Computed values

Ba6Fe4O15Y2 (space group P2/c) | r2SCAN+U and HSE06 | ε_∞: 3.88 | ε_ion: 14.6 | refractive index (RI): 1.97 | double refraction: 0.038 | normal-incidence reflectance below the band gap: 0.106 | optical polarizability: 52.0 Å³ per formula unit
SrMn3(PO4)3 (space group Imma) | r2SCAN+U and PBEsol+U | ε_∞: 4.07 | ε_ion: 5.67 | refractive index (RI): 2.02 | double refraction: 0.391 | normal-incidence reflectance below the band gap: 0.114 | optical polarizability: 28.7 Å³ per formula unit
Sr3AgSbO6 (space group R-3c) | r2SCAN | ε_∞: 3.77 | ε_ion: 9.82 | refractive index (RI): 1.94 | double refraction: 0.089 | normal-incidence reflectance below the band gap: 0.103 | optical polarizability: 18.7 Å³ per formula unit
O12Rh2S3 (space group R-3) | HSE06 | ε_∞: 3.59 | refractive index (RI): 1.89 | double refraction: 0.010 | normal-incidence reflectance below the band gap: 0.095 | optical polarizability: 23.4 Å³ per formula unit
CaSr2Te3 (space group Immm) | HSE06 | ε_∞: 5.44 | refractive index (RI): 2.33 | double refraction: 0.002 | normal-incidence reflectance below the band gap: 0.160 | optical polarizability: 30.2 Å³ per formula unit
InNOZn (space group Pmc21) | HSE06 | ε_∞: 5.51 | refractive index (RI): 2.35 | double refraction: 0.077 | normal-incidence reflectance below the band gap: 0.162 | optical polarizability: 7.84 Å³ per formula unit
LaFe3(BO3)4 (space group R32) | r2SCAN+U and HSE06 | ε_∞: 3.90 | refractive index (RI): 1.97 | double refraction: 0.087 | normal-incidence reflectance below the band gap: 0.107 | optical polarizability: 24.2 Å³ per formula unit | wavenumber of the highest-lying longitudinal polar phonon: 1425 1/cm
Ba3B2S6 (space group C2/c) | r2SCAN and r2SCAN+rVV10 | ε_∞: 4.19 | ε_ion: 4.45 | refractive index (RI): 2.05 | double refraction: 0.149 | normal-incidence reflectance below the band gap: 0.118 | optical polarizability: 35.5 Å³ per formula unit
CoLaNaO6W (space group P21) | r2SCAN+U and HSE06 | ε_∞: 4.39 | ε_ion: 15.8 | refractive index (RI): 2.10 | double refraction: 0.059 | normal-incidence reflectance below the band gap: 0.125 | optical polarizability: 15.3 Å³ per formula unit
Ba5F2HfN4 (space group Amm2) | r2SCAN | ε_∞: 5.40 | ε_ion: 9.78 | refractive index (RI): 2.32 | double refraction: 0.097 | normal-incidence reflectance below the band gap: 0.159 | optical polarizability: 37.5 Å³ per formula unit
tetragonal F6KRb2Sc | HSE06 | ε_∞: 2.00 | refractive index (RI): 1.42 | double refraction: 0.006 | normal-incidence reflectance below the band gap: 0.030 | optical polarizability: 10.9 Å³ per formula unit
layered perovskite La2O7Ti2 (space group P21) | HSE06 | ε_∞: 4.71